DFT results

- TiCdBaTe4 (No. 40): r2SCAN+rVV10 net moment 0.00 μB/formula unit
- Mn2Na3Te4 (No. 15): r2SCAN+rVV10 net moment 0.00 μB/formula unit
- HfGe3 (No. 74): r²SCAN net moment 0.00 μB/formula unit
- CrNi3 (Pmmn): TM (remark: another spin order may be lower) net moment 0.99 μB/formula unit
- LiCo2P3O10 (P21/m): r2SCAN+U net moment 0.00 μB/formula unit
- Hg2Sr3 (No. 127): PBEsol net moment 0.00 μB/formula unit
- K3Lu(PO4)2 (P-3m1): r²SCAN net moment 0.00 μB/formula unit
- Sn3Ti2O10 (No. 136): r²SCAN net moment 0.00 μB/formula unit
- Mo6ScLa35O72 (No. 1): r²SCAN net moment 0.00 μB/formula unit
- AgCuC (No. 194): r²SCAN net moment 0.00 μB/formula unit
- Ni4SbAs3 (No. 187): r²SCAN net moment 0.00 μB/formula unit
- SnGd2LaO (No. 123): PBEsol (remark: not the ground state) net moment 14.20 μB/formula unit
- Be12W (No. 139): r²SCAN net moment 0.00 μB/formula unit
- CaKH3 (No. 62): r²SCAN net moment 0.00 μB/formula unit
- Ti5B6 (No. 65): r²SCAN net moment 0.00 μB/formula unit
- Ag2NOF7 (No. 4): r2SCAN+rVV10 net moment 0.00 μB/formula unit
- Ti2MgN3 (No. 71): PBEsol net moment 0.00 μB/formula unit
- TaCo5Ga4 (P4/mmm): r²SCAN net moment 0.00 μB/formula unit
- NiVZrHf (No. 99): r²SCAN (remark: another spin order may be lower) net moment 1.89 μB/formula unit
- ZrAl3-type Pd3Mg: r²SCAN net moment 0.00 μB/formula unit
- Mg2Cd2OF6 (Fd-3m): r2SCAN+rVV10 net moment 0.00 μB/formula unit
- Bi3Pb (No. 12): r2SCAN+rVV10 net moment 0.00 μB/formula unit
- MgCu2SiTe3S (No. 8): r2SCAN+rVV10 net moment 0.00 μB/formula unit
- VZrC2 (No. 166): r²SCAN net moment 0.00 μB/formula unit